Simulation summary

BaRa$_2$Br$_6$ (I4/mmm) was studied in r²SCAN+rVV10, where its magnetic moment equals 0.00 μB/formula unit. potassium hexachloromolybdate(III) (P2$_1$/c) was studied in r²SCAN+U+rVV10, where its M$_{tot}$ per f.u. equals 0.00 Bohr magnetons. Within DFT-PBEsol, PdFeBaP$_2$ (F222) is found to have a magnetic moment of 0.00 μB/formula unit. GaRh$_2$V (I4/mmm) was studied in PBEsol+SOC, where its net magnetic moment equals 0.39 μB/formula unit. Within optPBE-vdW, MgFe2O3 (C2/m) (remark: not the ground state) is found to have a net magnetic moment of 0.00 μB/formula unit. Within DFT-PBEsol, PdBaS (P2$_1$3) is found to have a magnetic moment of 0.00 μB per formula unit. NiBi$_2$S$_5$ (R-3m) was studied in r²SCAN+rVV10, where its magnetic moment equals 0.00 μB/formula unit. Within r²SCAN+U+rVV10, CoSbF$_6$ (P-1) (remark: the magnetic order is undecided) is found to have a net moment of 0.75 μB/formula unit. Within DFT-HSE06, lanthanum cobalt manganite (P2$_1$/c) is found to have a magnetic moment per formula unit of 6.0 μB. orthorhombic MoCaO$_3$ was studied in r²SCAN+rVV10, where its magnetic moment equals 0.00 μB per formula unit. Au$_3$Pd$_{12}$Nb (P4/mmm) was studied in DFT-r2SCAN, where its net moment equals 1.03 μB/formula unit. Fe$_4$Sb$_5$O$_{13}$ (P-1) was studied in DFT-HSE06 (remark: not the ground state), where its net magnetic moment equals 19.00 μB per formula unit. Within r²SCAN+rVV10, scandium thiophosphate (C2/m) is found to have a total spin moment per formula unit of 0.00 μB. Within DFT-r2SCAN, CaSrO$_2$ (P6$_3$/mmc) is found to have a total spin moment per formula unit of 0.00 μB. Within DFT-PBEsol, CuAgEuGe$_2$ (F222) (remark: another spin order may be lower) is found to have a total magnetic moment of 6.75 μB/formula unit. BaCa3B16O28 (Pm) was studied in DFT-r2SCAN, where its magnetic moment equals 0.00 μB per formula unit. Within r²SCAN+rVV10, Ag2CdSnTe3S (Cm) is found to have a total magnetic moment of 0.00 μB per formula unit. FeVTa (Imma) was studied in DFT-r2SCAN, where its magnetic moment equals 1.52 μB per formula unit. Cr5Pt (Cmmm) was studied in r²SCAN+SOC (remark: doubtful; another spin order may be lower), where its total magnetic moment equals 3.90 μB per formula unit. Within LDA+U, manganese trifluoride (Pm-3m) is found to have a total spin moment of 4.0 μB per formula unit. Within DFT-PBE, La5Tl3Br (P63/mcm) is found to have a magnetic moment of 0.00 μB per formula unit. Within r²SCAN+U, Fr7Ni2Cl11 (C2/m) is found to have a magnetic moment per formula unit of 0.00 μB. cesium hexafluorotantalate(V) (P4$_2$/mcm) was studied in DFT-r2SCAN, where its magnetic moment equals 0.00 μB/formula unit. Within r²SCAN+rVV10, HgAgLiI$_4$ (I-4) is found to have a net moment per formula unit of 0.00 μB. Hg$_2$MnTe$_3$ (Cm) was studied in DFT (LDA), where its total magnetic moment equals 0.00 μB/formula unit. GaLi$_3$ (Pm-3m) was studied in DFT-PBE, where its net moment per formula unit equals 0.00 μB. Within r²SCAN+U, Cr$_4$NiZnO$_8$ (Cm) is found to have a magnetic moment of 0.00 μB/formula unit. Within r²SCAN+rVV10, AsTe$_5$ (Cmmm) is found to have a total spin moment of 0.00 μB per formula unit. Within revPBE, MnRuAs (P-62m) is found to have a net moment per formula unit of 3.98 μB. SnEu$_2$O$_4$ (P4$_2$/ncm) was studied in PBE+U (remark: another spin order may be lower), where its total magnetic moment equals 14.0 μB/formula unit. Ga$_4$Ni$_3$CoIr$_4$Fe$_2$Hf$_2$ (Fmm2) was studied in DFT-r2SCAN (remark: another spin order may be lower), where its magnetic moment per formula unit equals 7.57 μB. Fe$_2$PbO$_4$ (Ama2) was studied in r²SCAN+U, where its total spin moment per formula unit equals 0.00 μB.